Calculated properties

crystal  symmetry  case  measured  theory  remark  result
trigonal Fe$_5$Pd  P-3m1, #164  -  -  r2SCAN  -  density of states within about 0.2 eV of the Fermi level 0.701 states/eV per atom; spin polarisation near the Fermi level -62.09 %; largest spin moment on one atom 3.021 μB
rhombohedral Nb$_2$V$_3$Ni  R-3m, #166  -  -  vdW-DF2  -  density of states within about 0.2 eV of the Fermi level 1.352 states/eV per atom
orthorhombic Ti$_2$VC$_3$  Immm, #71  -  -  r2SCAN+SOC  -  density of states within about 0.2 eV of the Fermi level 0.321 states/eV per atom
rhombohedral HfSn$_2$Te$_6$  R-3, #148  P = 2 GPa  -  r2SCAN+D3(BJ)  -  density of states within about 0.2 eV of the Fermi level 0.587 states/eV per atom
hexagonal Rh$_4$CuAl$_5$  P-6m2, #187  -  -  MS-PBEl  -  density of states within about 0.2 eV of the Fermi level 0.597 states/eV per atom
Nb3Ni2  P63/mmc  -  -  LDA  -  density of states within about 0.2 eV of the Fermi level 1.242 states/eV per atom
tetragonal TiNbO$_4$  I-4m2, #119  [100], [001] shear strain component = +4.5%  -  SCAN  -  density of states within about 0.2 eV of the Fermi level 0.359 states/eV per atom; spin polarisation near the Fermi level 76.72 %; largest spin moment on one atom 0.516 μB
tetragonal Ir$_2$PdAl$_3$  P4/mmm, #123  -  -  r2SCAN+SOC  -  density of states within about 0.2 eV of the Fermi level 0.172 states/eV per atom
Ti5Sn  -  (100) film, about 8 Å thick  -  BEEF-vdW  -  density of states within about 0.2 eV of the Fermi level 1.397 states/eV per atom
trigonal TaMo$_4$Ni  P3m1, #156  -  -  BEEF-vdW  -  density of states within about 0.2 eV of the Fermi level 1.124 states/eV per atom
hexagonal TiAuZn$_4$  P6/mmm, #191  with the lattice vectors of ZrAuZn$_4$  -  rMS-RPBEl  doubtful: the cell isn't fully relaxed  density of states within about 0.2 eV of the Fermi level 0.520 states/eV per atom
NbCr2C2  R-3m  -  -  AM05  -  density of states within about 0.2 eV of the Fermi level 0.921 states/eV per atom
NpAl3  Pm-3m  +4.5% uniaxial strain along [110], other dimensions held  unstrained NpAl3 (AuCu3 type, Pm-3m): ordered moment 1.2 μB (for Np, neutron diffraction or Mössbauer)  r2SCAN  not the ground state  density of states within about 0.2 eV of the Fermi level 0.522 states/eV per atom; mean Fermi velocity 4.997 10⁵ m/s; spin polarisation near the Fermi level 12.29 %; largest spin moment on one atom 3.673 μB; energy relative to the unstrained cell -28.42 meV/atom; uniaxial stress, positive in tension 4.508 GPa
NiSe2  I41/amd  (001) surface, 9.7 Å film  -  SOGGA  -  density of states within about 0.2 eV of the Fermi level 0.553 states/eV per atom
Rb2AgRuF6  Fm-3m  -  -  MS1  -  density of states within about 0.2 eV of the Fermi level 0.833 states/eV per atom; spin polarisation near the Fermi level -100 %; largest spin moment on one atom 0.831 μB
Ni6BiSb  Cmmm  -  -  HSE06  doubtful: it relaxed to a cell whose proportions differ from the given one's by over 8%  density of states within about 0.2 eV of the Fermi level 0.455 states/eV per atom
tetragonal RuIrCuAl(1 1 0)  P4mm, #99  film thickness 4.0 Å  -  r2SCAN+D3(BJ)  -  density of states within about 0.2 eV of the Fermi level 1.085 states/eV per atom
monoclinic Hf$_2$NbSe$_6$  C2/m, #12  with the lattice vectors of Hf$_2$VSe$_6$  -  TASK  -  density of states within about 0.2 eV of the Fermi level 0.317 states/eV per atom
orthorhombic Fe$_5$Sn  Cmmm, #65  -  -  TM  -  density of states within about 0.2 eV of the Fermi level 0.732 states/eV per atom; spin polarisation near the Fermi level -39.14 %; largest spin moment on one atom 2.604 μB
BaAu4Bi4  I4/m  -  -  HSEsol  doubtful  density of states within about 0.2 eV of the Fermi level 0.306 states/eV per atom
cubic Al1 O6 Sc1 Sr2  Fm-3m  cell parameters taken from Sr2TiAlO6  -  HSE06  -  density of states within about 0.2 eV of the Fermi level 0.394 states/eV per atom
hexagonal HfAuZn  P-6m2, #187  -  -  LDA  -  density of states within about 0.2 eV of the Fermi level 0.526 states/eV per atom; mean Fermi velocity 5.838 10⁵ m/s
cubic ordered In$_{0.75}$Ga$_{0.25}$Bi  P-43m, #215  -  -  r2SCAN  -  density of states within about 0.2 eV of the Fermi level 0.090 states/eV per atom
cubic Y$_3$InN  Pm-3m, #221  -  -  PBEsol+SOC  -  density of states within about 0.2 eV of the Fermi level 0.379 states/eV per atom